NaPdSi₂ (Cmcm, #63)
functional: PET-OMat-S (machine-learned potential)
unit cell volume (Z = 4): 295.6 Å³